First-principles data

NiAg₇ [Fm3̄m] / SevenNet-l3i5 (machine-learned potential) / formation energy 0.10 eV atom⁻¹
MoWSe₃Te [P3m1] / r²SCAN+D3(BJ) / formation energy -0.55 eV atom⁻¹
Cu13MnSn3S16 [P-43n] / r²SCAN / formation energy -0.44 eV atom⁻¹
PbCd₄Se₅ [Imm2] / LDA / formation energy -0.45 eV atom⁻¹
Hf₄InGaN₂ [P6̄m2] / SevenNet-0 (machine-learned potential) / formation energy -1.11 eV atom⁻¹
L12 WCo₃ / r²SCAN / formation energy 0.15 eV atom⁻¹
K₂AcUS₄ [P2/m] / r²SCAN+rVV10 / formation energy -1.97 eV atom⁻¹
Pr₂AuP₃ [Pnma] / r²SCAN / formation energy -1.19 eV atom⁻¹